Simulation summary

vdW-DF2 gives ordered AlAs₀.₈Sb₀.₂ (I4̄, #82) (uniaxial strain ∥ [001]: +2.25%) an electron effective mass m* of 0.07 m0.

r2SCAN+rVV10 gives Ge1 La8 S3 Se4 (R3̄m, #166) a shear modulus μ of 41.0 GPa, a Young modulus of 104 GPa, a Poisson's ratio σ of 0.27, a ρ_calc of 6.04 g cm⁻³, a bulk modulus (K) of 76.1 GPa and a universal anisotropy of 1.9.

PBE0 predicts that La on Hf's site next to La on Zr's site in HfZrO4 (Pc) (an ordered alloy) has a (2-/0) level relative to the valence band maximum of 1.54 eV.

r2SCAN predicts that Y3BiO7 (P-1) has a net magnetic moment μ of 0.0 μB per atom.

r2SCAN+rVV10 predicts that Cr1 Pt2 Se6 (C2/m, #12) has a computed fundamental gap including spin–orbit effects of 0.00 eV.

r2SCAN predicts that Mn1 Rh1 Se3 Tl1 (Cmcm, #63) has a volume per atom of 23 Å³ per atom.

r2SCAN+U shifted to the HSE06 gap predicts that Co1 Cu1 O4 Pd1 (Imma, #74) has a computed optical absorption onset relative to Eg of 0.41 eV, a direct optical absorption onset E_onset at 10 μm⁻¹ of 1.60 eV, a linear absorption coefficient (direct transitions, 589 nm) of 52 per μm and an ideal PCE at 0.5 μm absorber thickness (direct transitions only) of 20.9 %.

r2SCAN predicts that In3 La4 Si1 (Pmm2, #25) has a volume per atom of 31 Å³ per atom.